Simulation summary

1. MgCu5 [R32]: r²SCAN interband ε2 (3 eV) 6.5, interband ε2 (5 eV) 6.0
2. TbMn6Sn6 [P6/mmm]: r²SCAN interband ε2 (3 eV) 12, interband ε2 (5 eV) 10
3. Y3Cu2Ga3 [Cmcm]: r²SCAN interband ε2 (0.5 eV) 51, interband ε2 (0.75 eV) 46, interband ε2 (1 eV) 39, interband ε2 (1.25 eV) 30, interband ε2 (1.5 eV) 23, interband ε2 (2 eV) 13
4. Ca2Ni4GaSn3 [P-4m2]: r²SCAN interband ε2 (3 eV) 7.6, interband ε2 (5 eV) 6.2